Simulation summary

We ran MN15 on W3MoS7O (space group Pm) and found that its calculated band gap is 2.53 eV.
We ran HSE06 hybrid DFT on Pb$_{3}$Rh$_{2}$Se$_{3}$ (space group R$\bar{3}$, No. 148) and found that its calculated band gap is 0.00 eV.
We ran HSE06 hybrid DFT on PuRhH$_{5}$ (space group Immm, No. 71) and found that its calculated band gap is 0.00 eV.
We ran HSE06 hybrid DFT on GaGeS$_{3}$ (space group C2/m, No. 12) and found that its calculated band gap is 2.19 eV.
We ran r2SCAN meta-GGA on LaPtGa$_{6}$ (space group P4/mmm, No. 123) and found that its calculated band gap is 0.00 eV.
When ZrRuSi (space group Pnma, No. 62) (under uniaxial strain of -2.4% in the [001] direction) is calculated with r2SCAN meta-GGA, the calculated band gap is 0.00 eV. Experimentally, unstrained ZrRuSi (Fe2P type, P-62m) has a band gap of 0 eV (a metal, no gap).
When SrSc$_{2}$S$_{4}$ (space group Pnma, No. 62) is calculated with HSE06 hybrid DFT, the calculated band gap is 2.29 eV.
When Er3BeCrS7 (space group P63) is calculated with HSE06 hybrid DFT (remark: 4f levels left out), the calculated band gap is 2.11 eV.
When Ba2O(SO4) (space group C2/m) is calculated with HSE06 hybrid DFT, the calculated band gap is 4.95 eV.
We ran evGW0@r2SCAN on Mg2Zn2SSe3 (space group R3m) and found that its calculated band gap is 3.27 eV.
We ran HSE06 hybrid DFT on a chemically disordered alloy of Ta$_{2}$V$_{0.667}$Mg$_{0.333}$O$_{6}$ (space group P4$_{2}$/mnm, No. 136) and found that its calculated band gap is 1.59 eV.
When In$_{2}$TiO$_{5}$ (indium titanate) (space group Pnma, No. 62) (start: r²SCAN) is calculated with GW (G0W0@r2SCAN), the calculated band gap is 3.89 eV.
We ran r2SCAN meta-GGA on Sr$_{4}$SbTe$_{2}$Cl (space group I4/mmm, No. 139) and found that its calculated band gap is 1.46 eV.
When MnSe (manganese monoselenide) (space group Pmc2$_{1}$, No. 26) (at the lattice parameters of MnS) is calculated with r2SCAN meta-GGA, the calculated band gap is 1.66 eV. As measured, unstrained MnSe (NaCl type, Fm-3m) has a band gap of 2.5 eV.
We ran HSE06 hybrid DFT on CsKEu$_{2}$Bi$_{2}$ (space group P4mm, No. 99) and found that its calculated band gap is 1.11 eV.
When V$_{2}$IrC (space group P6$_{3}$/mmc, No. 194) is calculated with GGA-PBEsol, the calculated band gap is 0.00 eV.